Simulation summary

cubic double perovskite Sr2AlTaO6, Bi_Ta, 1 in 4 / r2SCAN meta-GGA (remark: doubtful: it includes the strain energy of another functional's geometry) / substitution energy 9.1 eV
Cs3(B12H12)Cl in R-3m, at 300 K / r2SCAN meta-GGA / cubic anharmonic force as a percentage of the harmonic force at classical thermal displacements 16
cubic diamond (C), (Sn_C + As_C) complex / r2SCAN meta-GGA (remark: As_C–Sn_C(+1) may not be converged) / lowest total energy found for defects 2.52 Å apart minus that of the nearest pair in the +1 charge state -2.94 eV / lowest total energy found for defects 2.95 Å apart minus that of the nearest pair in the +1 charge state -3.23 eV / lowest total energy found for defects 3.56 Å apart minus that of the nearest pair in the +1 charge state -2.89 eV
YWO4 in C2 / r2SCAN+U / high-frequency edge of the phonon DOS 860 cm⁻¹ / highest zone-centre LO frequency 860 cm⁻¹ / mean vibrational frequency 360 cm⁻¹ / Debye temp. (from avg. phonon frequency) 690 K / widest gap in the phonon density of states 21 cm⁻¹ / zero-point energy 66.9 meV atom⁻¹
TaTiGe2Si2 in Amm2 / PET-MAD-S 1.6 (machine-learned potential) / lowest optical-branch frequency at the BZ center (negative for an imaginary mode) 112.9 cm⁻¹
Cu3AgP8 in Pc / r2SCAN meta-GGA / calculated energy band gap 1.0 eV
CsAcSe2 in P6_3/mmc / SevenNet-l3i5 (machine-learned potential) (remark: without LO-TO splitting) / top zone-centre optical mode 120 cm⁻¹
Mg5Pd6Zn in Immm / r2SCAN meta-GGA / R(450 nm) 52 % / R(550 nm) 60 % / R(633 nm) 68 % / R(650 nm) 70 %